Q: What does r²SCAN give for jeppeite (potassium hexatitanate) (at 600 kelvin)?
A: The cutoff frequency for 50% of the phonon heat transport is 73 1/cm and the cutoff frequency for 90% of the phonon heat transport is 345 1/cm.

Task: estimate the r2SCAN+rVV10 result for SrHgGeSe4 (space group Ama2) (at 300 K).
Answer: cutoff frequency for 50% of the phonon heat transport 31 1/cm and cutoff frequency for 90% of the phonon heat transport 80 1/cm

Q: What does r²SCAN give for zircon-type scandium orthoarsenate (space group I41/amd) (at 600 kelvin)?
A: The cutoff frequency for 50% of the phonon heat transport is 100 1/cm and the cutoff frequency for 90% of the phonon heat transport is 288 1/cm.

Q: What does r²SCAN give for ilmenite-type magnesium metagermanate (space group R-3) (at 600 kelvin)?
A: The cutoff frequency for 50% of the phonon heat transport is 99 1/cm and the cutoff frequency for 90% of the phonon heat transport is 300 1/cm.